Simulation summary

Pd3Bi2S2 in I213, electrons by r2SCAN+SOC (remark: The undoped crystal's own electrons and holes change the coefficient by 10 μV/K or more up to 10²¹ per cm³ at 300 K, up to 10²¹ at 600 K and up to 10²¹ at 900 K, and the second set's often at heavier doping and lower temperature too. Those values hang on the overlap, and on giving electrons and holes the same relaxation time. r2SCAN can close a real gap) → Seebeck coefficient at 900 K (doping 1e+18 per cm³) -5 μV/K, Seebeck coefficient at 900 K (doping 1e+19 per cm³) -5 μV/K, Seebeck coefficient at 900 K (doping 1e+20 per cm³) -5 μV/K, Seebeck coefficient at 900 K (doping 1e+21 per cm³) -7 μV/K
monoclinic BSc₆Te₅ in C2/m by DFT (r2SCAN) → elastic constant (C46) 1.5 GPa
triclinic C₂H₈ONI in P1̄ by r2SCAN+rVV10 → highest phonon frequency 3507 cm-1, highest longitudinal phonon frequency at gamma 3507 cm-1, mean phonon frequency 1276 cm-1, Debye temperature of the mean phonon frequency 2447 K, widest phonon gap 1368 cm-1, zero point energy 237.3 meV/atom
monoclinic ordered PbS₀.₂Te₀.₈ in C2/m by optB88-vdW → energy of formation -0.5 eV/atom
monoclinic Mg₂Na₃S₆Sb in C2/m by hybrid DFT (HSE06) → theoretical least direct gap 2.12 eV, theoretical band gap with spin-orbit coupling 2.01 eV, theoretical least direct gap with spin-orbit coupling 2.12 eV
MgAl(HPO4)(PO4)·2H2O in P21 by DFT (r2SCAN) → rms displacement along one axis at 0 K (Mg) 0.053 Å, rms displacement along one axis at 0 K (Al) 0.046 Å, rms displacement along one axis at 0 K (H) 0.145 Å, rms displacement along one axis at 0 K (P) 0.042 Å, rms displacement along one axis at 0 K (O) 0.064 Å
rhombohedral potassium cobalt rhodium chloride (KCo₂RhCl₈) in R3̄ by r2SCAN+U+rVV10 → energy of formation -1.1 eV/atom
BaNb(BO3)2 in R-3 by DFT (r2SCAN) → bulk over shear modulus 2.58, longitudinal sound speed 5.73 km/s, transverse sound speed 2.89 km/s, mean sound speed 3.24 km/s, Debye temperature 413 K, minimum lattice thermal conductivity 1.2 W/(m K)
rhombohedral zirconium tin telluride (ZrSn₂Te₆) in R3̄ by DFT-LDA → lowest optical phonon at the zone centre (negative if imaginary) 45.10 cm⁻¹
tetragonal magnesium cobalt manganese oxide (Mg₁₄CoMnO₁₆) in P4/mmm by r2SCAN+U → quadrupole coupling size (Mn) 14.8 MHz, highest NQR line (Mn) 4.45 MHz
TiCo2Al5 in I4/mmm by HSE12 → lowest optical phonon at the zone centre (negative if imaginary) 184.7 cm⁻¹
monoclinic C₇H₈N₄S in P2₁, biaxially strained by -1% in the (001) plane by HSE06+D3 → theoretical band gap 3.7 eV
MoF4 in P1 by r2SCAN+U+rVV10 → vibrational free energy (50 K) 60 meV/atom, vibrational free energy (100 K) 58 meV/atom, vibrational free energy (200 K) 48 meV/atom, vibrational free energy (298 K) 30 meV/atom, vibrational free energy (600 K) -62 meV/atom, vibrational free energy (1000 K) -241 meV/atom
orthorhombic C₄H₁₀N₂O₄ in Pccn, biaxially strained by +1% in the (010) plane by HSE06+D3(BJ) → mean electron mass 2.78 m_e
Na2CeSnSe4 in P2/m by hybrid DFT (HSE06) → theoretical band gap 0.0 eV
orthorhombic NiAsS (nickel arsenide sulfide) in Pmn2₁ by DFT (r2SCAN) → elastic constant (C44) 65.5 GPa, elastic constant (C55) 52.9 GPa, elastic constant (C66) 47.6 GPa